Calculated properties

1. rutile-type F₂Pd: PET-OMat-S (machine-learned potential) cell volume V 86.23 Å³, number of formula units Z 2
2. Ni2CuSn [Amm2]: PBE cell volume V (16 atoms) 215.2 Å³